When Ca2AlNbO6 (C2/m) is calculated with r2SCAN, the hull distance is 9 meV/atom, the atomisation energy per atom is 6.40 eV per atom and the density is 4.43 g/cm3.
We ran r2SCAN+rVV10 on ordered Rb0.4Na0.6Br (C2/m, No. 12) and found that its hull distance is 24 meV/atom, its atomisation energy per atom is 3.10 eV per atom and its density is 3.35 g/cm3.
When Ag8Zn2Al (C2/m) is calculated with r2SCAN, the elastic modulus c46 is 0.4 GPa.
When amorphous Si0.58P0.16Ti0.15B0.11O2.025 is calculated with r2SCAN+rVV10 (remark: a learned potential made the glass; the cells have voids), the high-frequency dielectric constant is 2.41 and the static dielectric constant ε0 is 4.84.
When K2Be2Si6O15 (Cmc2_1, No. 36) is calculated with r2SCAN (remark: without LO-TO splitting), the highest-frequency Γ mode without LO–TO splitting is 1208 cm^-1.
When Imma BaAg2(112) on Fm-3m HfO2(111) is calculated with r2SCAN+rVV10 with HSE06 band edges (remark: this method failed a lab check: a barrier's change between two metals on one substrate), the n-type Schottky barrier height is 0.84 eV and the p-type Schottky barrier height is 4.59 eV.
We ran MACE-MPA-0 (machine-learned potential) on the (11-20) face of UPt (R-3m, No. 166) (5.7 Å film) and found that its surface energy σ is 1.49 J m-2.
When the 119Sn Mössbauer spectrum of Cs2KSn2Cl7 (I4/mmm, No. 139) is calculated with r2SCAN+rVV10, the Sn Mössbauer isomer shift with respect to CaSnO3 or SnO2 is 4.23 mm/s, the Sn quadrupole splitting is 0.06 mm/s, the main component Vzz of the EFG tensor at Sn is -0.74 ×10²¹ V/m² and the Sn quadrupolar asymmetry parameter ηQ is 0.00.
We ran r2SCAN on Ca3LaPt8 (P3m1) and found that its ρλ figure of merit along the worst transport axis is 35.4 ×10⁻¹⁶ Ω m².
We ran r2SCAN with HSE06 band edges on interstitial O in Ti2SnO6 (P-31m) (in the growth that favours it most) (remark: further charges may be stable) and found that its formation energy with the Fermi level at midgap is 3.68 eV.
We ran r2SCAN on FeIr2Cu (C2/m) and found that its electronic density of states at the Fermi level N(EF) is 0.69 per eV per atom.
We ran r2SCAN+rVV10 on USbSe4 (C2/m) and found that its net magnetization is 0.00 μB/atom.